Sc3Cu2In (P4/mmm, tetragonal) | r2SCAN meta-GGA | L* value 73 | CIE 1976 a* coordinate 0.00 | b* 5 | metric chroma C*ab 5
Zr4Co3Rh (R-3m) | r2SCAN meta-GGA | free-carrier plasma frequency 4.05 eV | rms electron group velocity at EF 4.32 ×10⁵ m/s | λ × ρ0 13.9 ×10⁻¹⁶ Ω m² | min. plasma freq. 4.02 eV | ωp,max 4.12 eV | resistivity scaling figure of merit ρλ for the best axis 13.3 ×10⁻¹⁶ Ω m²
Ru2CoAl3 (P4/mmm, tetragonal) | DFT-LDA | density of states within about 0.2 eV of the Fermi energy 0.660 states/eV per atom
FeRh2Al3 (P4/mmm, tetragonal), neutral Fe vacancy, supercell size: 24 atoms | DFT (PBEsol) | density of states within about 0.4 eV of the Fermi energy 0.423 states/eV per atom
AlN, Ag interstitial defect | r2SCAN meta-GGA | volume change on inserting one Ag atom 21.2 Å³ | change in total magnetization of the cell upon insertion of one Ag atom 0.00 μ_B
Sc2MgSi2 (P4/mbm, tetragonal) | r2SCAN meta-GGA | total magnetic moment per atom 0.00 Bohr magnetons per atom
BaAg2InTe4 (I-42m, tetragonal) | r²SCAN+rVV10 | Ag 4d PDOS at EF (states/eV/Ag atom) 0.26 | Ba 5d PDOS at EF (states/eV/Ba atom) 0.13 | In 5s PDOS at EF (states/eV/In atom) 0.009 | In 5p PDOS at EF (states/eV/In atom) 0.070 | Te 5s PDOS at EF (states/eV/Te atom) 0.014 | Te 5p PDOS at EF (states/eV/Te atom) 0.61
ScFe2Al10 (Cmcm, orthorhombic) | r2SCAN meta-GGA | number of electrons in occupied 3d states per Sc atom 1.9 | centroid of the occupied Sc 3d PDOS (EF = 0) -1.97 eV | number of electrons in occupied 3d states per Fe atom 7.2 | centroid of the occupied Fe 3d PDOS (EF = 0) -1.50 eV | number of electrons in occupied 3p states per Al atom 2.2 | centroid of the occupied Al 3p PDOS (EF = 0) -4.07 eV
cubic BAs, pair made of a Si-for-B substitution and a B vacancy | HSE06 hybrid DFT (remark: shallow levels aren't counted) | highest thermodynamically stable charge state 1 e | minimum stable charge -2 e
LaYPt2 (Amm2, orthorhombic), (001) in-plane biaxial strain of +1.6%, no out-of-plane cell relaxation | r2SCAN meta-GGA (remark: without LO-TO splitting) | top zone-centre optical mode 144 cm^-1
La2GeBr2 (R-3m) | r²SCAN+rVV10 shifted to the HSE06 gap | ordinary index no at 589 nm (E ⊥ c) 2.36 | refractive index nc at 589 nm 3.29
RbGeSbTe3 (P21/m, monoclinic) | r²SCAN+rVV10 | hole effective mass along the b axis 0.22 m₀ | mh* along [101] 0.59 m₀ | hole mass mh at 14 degrees from [10−1] 20 m₀